Calculated properties

r²SCAN run on orthorhombic Y3Ir2Ge3(001) [Cmcm], terminated by YGe over Y and, on the other side, terminated by Y over Ir finished: mean surface energy γ = 1.30 J m⁻², average isotropic surface stress (positive = tensile) = 0.8 N/m
B3LYP run on inverse Heusler Fe2CoGa finished: Fe spin moment = 2.99 μ_B, Co spin moment = 1.75 μ_B
r²SCAN run on tetragonal Sn2GeSi5 [P-42m], +3% uniaxial strain along [110] finished: strain energy per atom = 8.229 meV atom⁻¹, σ (uniaxial, tension positive) = 3.660 GPa
r2SCAN shifted to the HSE06 gap run on monoclinic Rb2Zn3F8 [C2/m] finished: static refractive index n(0) = 1.43, ε_inf = 2.05, index of refraction at 589 nm = 1.44, birefringence in the long-wavelength limit = 0.009, optical anisotropy Δn (589 nm) = 0.010, Abbe number Vd = 92
r²SCAN run on Mg7Cu [P-6m2] finished: reflectance at 450 nm = 89 %, reflectance at 550 nm = 89 %, reflectance at 633 nm = 88 %, reflectance at 650 nm = 88 %
r²SCAN run on tetragonal Ti4Bi2P [I4/mcm] finished: imaginary part of the interband dielectric function at 3 eV = 13, imaginary part of the interband dielectric function at 5 eV = 11
r2SCAN+U run on monoclinic iron(II,III) oxide [P2/m] finished: energy above the convex hull = 9 meV atom⁻¹, ρ_calc = 5.06 g/cm3; vs expt.: Fe3O4 (Fd-3m): density = 5.18 g/cm³ (298 K)
r2SCAN+rVV10 with HSE06 band edges run on film of InGaN2(110) [Pmc2_1] [wurtzite (10-10)] on BaSiO3(001) [P2_12_12_1] finished: hole barrier from InGaN2 into BaSiO3 = 2.19 eV, electron barrier from BaSiO3 into InGaN2 = -2.67 eV
r2SCAN+rVV10 run on orthorhombic thallium magnesium chloride [Pnma] finished: calculated direct band gap with SOC = 3.43 eV
r2SCAN+rVV10 run on Na2AgPaBr8 [P2/m] finished: energy above the convex hull = 56 meV atom⁻¹, cohesive energy = 3.42 eV atom⁻¹, ρ_calc = 4.45 g/cm3, energy of formation including the spin-orbit interaction = -1.416 eV atom⁻¹
LDA run on orthorhombic TiMn2Pt3(010) [Cmmm], 17.7 Å film (remark: not the ground state) finished: calculated bandgap energy = 0.00 eV
r²SCAN run on La3Pd6Sn5 [Pmmn] finished: shortest Pd–Sn bond length = 2.64 Å, nearest-neighbour Pd–Pd distance = 2.81 Å, shortest La–Pd bond length = 3.09 Å